DFT results

- Y4Ru3Rh in Pmmm: DFT (r2SCAN) mean atoms-in-molecules (AIM) charge on Y 1.53 e, mean atoms-in-molecules (AIM) charge on Ru -1.53 e, mean atoms-in-molecules (AIM) charge on Rh -1.53 e
- cubic Cs<sub>2</sub>KCrBr<sub>6</sub> in Fm-3m: r²SCAN+U+rVV10 mean atoms-in-molecules (AIM) charge on Cs 0.87 e, mean atoms-in-molecules (AIM) charge on K 0.82 e, mean atoms-in-molecules (AIM) charge on Cr 1.52 e, mean atoms-in-molecules (AIM) charge on Br -0.68 e